DFT results

According to DFT (r2SCAN), B₂Ba₂CaO₆ [R-3m] has an EFG tensor eigenvalue Vzz for O of -5.40 ×10²¹ V/m², an EFG asymmetry parameter η at the O site of 0.72, a magnitude of e²qQ/h at the O site of 3.34 MHz and a highest NQR transition frequency for O of 0.927 MHz.

At the DFT (r2SCAN) level, Nb₄NiSe₈ [P6₃/mmc] shows an EFG tensor eigenvalue Vzz for Ni of -0.11 ×10²¹ V/m², an EFG asymmetry parameter η at the Ni site of 0.00, a magnitude of e²qQ/h at the Ni site of 0.425 MHz and a highest NQR transition frequency for Ni of 0.212 MHz.

At the r2SCAN+rVV10 level, BiMnSn₂Te₅ [P2₁] shows an EFG tensor eigenvalue Vzz for Bi of -20.1 ×10²¹ V/m², an EFG asymmetry parameter η at the Bi site of 0.25, a magnitude of e²qQ/h at the Bi site of 205 MHz, a highest NQR transition frequency for Bi of 34.1 MHz, an EFG tensor eigenvalue Vzz for Mn of -1.70 ×10²¹ V/m² and an EFG asymmetry parameter η at the Mn site of 0.51.

At the r2SCAN+rVV10 level, SnTe [Pnma] shows an EFG tensor eigenvalue Vzz for Sn of -8.86 ×10²¹ V/m², an EFG asymmetry parameter η at the Sn site of 0.25, an EFG tensor eigenvalue Vzz for Te of -9.43 ×10²¹ V/m² and an EFG asymmetry parameter η at the Te site of 0.03.

At the DFT (r2SCAN) level, AgO₄Te [C2/c] shows an EFG tensor eigenvalue Vzz for Ag of 4.48 ×10²¹ V/m², an EFG asymmetry parameter η at the Ag site of 0.48, an EFG tensor eigenvalue Vzz for Te of -6.00 ×10²¹ V/m² and an EFG asymmetry parameter η at the Te site of 0.90.

At the r2SCAN+rVV10 level, BrI₅In₅ [C2/m] shows an EFG tensor eigenvalue Vzz for Br of 1.38 ×10²¹ V/m², an EFG asymmetry parameter η at the Br site of 0.73, a magnitude of e²qQ/h at the Br site of 10.3 MHz and a highest NQR transition frequency for Br of 5.57 MHz.

According to DFT (r2SCAN), Ag₄ScY₃ [P4/mmm] has an EFG tensor eigenvalue Vzz for Sc of 1.02 ×10²¹ V/m², an EFG asymmetry parameter η at the Sc site of 0.00, a magnitude of e²qQ/h at the Sc site of 5.41 MHz and a highest NQR transition frequency for Sc of 1.16 MHz.

At the DFT (r2SCAN) level, Ca₆InMg₃ [P2₁/m] shows an EFG tensor eigenvalue Vzz for In of 5.02 ×10²¹ V/m², an EFG asymmetry parameter η at the In site of 0.86, a magnitude of e²qQ/h at the In site of 93.7 MHz and a highest NQR transition frequency for In of 14.6 MHz.

According to DFT (r2SCAN), CaAg2In4 [Pnma] has an EFG tensor eigenvalue Vzz for Ca of 1.59 ×10²¹ V/m², an EFG asymmetry parameter η at the Ca site of 0.14, a magnitude of e²qQ/h at the Ca site of 1.57 MHz and a highest NQR transition frequency for Ca of 0.335 MHz.

According to DFT (r2SCAN), AgCa₄Cu₃ [Pmm2] has an EFG tensor eigenvalue Vzz for Ag of 5.70 ×10²¹ V/m² and an EFG asymmetry parameter η at the Ag site of 0.59.

According to DFT (r2SCAN), KLiMnS₂ [I-4m2] has an EFG tensor eigenvalue Vzz for S of 3.29 ×10²¹ V/m², an EFG asymmetry parameter η at the S site of 0.51, a magnitude of e²qQ/h at the S site of 5.52 MHz and a highest NQR transition frequency for S of 2.88 MHz.

At the DFT (r2SCAN) level, RhSiZr₄ [P4/mcc] shows an EFG tensor eigenvalue Vzz for Zr of -5.17 ×10²¹ V/m², an EFG asymmetry parameter η at the Zr site of 0.84, a magnitude of e²qQ/h at the Zr site of 22.0 MHz, a highest NQR transition frequency for Zr of 5.97 MHz, an EFG tensor eigenvalue Vzz for Rh of -9.37 ×10²¹ V/m² and an EFG asymmetry parameter η at the Rh site of 0.00.